Simulation summary

With PET-MAD (on structures that it relaxed, not DFT), we obtain for the (0001) face of Li₃Ba₃Cu₂P₂ (No. 160) an energy barrier for dissociating gaseous N₂ on the surface from a machine learning force field (MLFF), with structures optimised by the same model of 1.23 eV and an energy barrier for N₂(ads) dissociation from a machine learning force field (MLFF), with structures optimised by the same model of 1.75 eV.